DFT results

At the r2SCAN meta-GGA level, tetragonal intermetallic Sr₂MgAl₇ (P4̄m2, no. 115) shows an energy above hull of 0.0 meV/atom, a cohesive energy of 3.29 eV/atom, a states at Fermi level of 0.22 per eV per atom, an unenhanced Sommerfeld coefficient of 5.2 mJ/(mol K²) and a density of 2.82 g/cm³.
According to r2SCAN meta-GGA, Zr2Ni3P3 (Pnma) has an energy above hull of 0.0 meV/atom, a cohesive energy of 5.57 eV/atom, a states at Fermi level of 0.47 per eV per atom, an unenhanced Sommerfeld coefficient of 8.80 mJ/(mol K²) and a density of 6.74 g/cm³.